Computed values

MgMn2(PO4)2 [P-1]; r2SCAN+U, quasi-harmonic to first order; mean linear thermal expansion at 300 K by r2SCAN+U 6.4 10⁻⁶/K; mean linear thermal expansion from 300 to 1000 K by r2SCAN+U 7.8 10⁻⁶/K; mean Grüneisen parameter at 300 K by r2SCAN+U 0.63; thermal pressure coefficient at 300 K by r2SCAN+U 1.45 MPa/K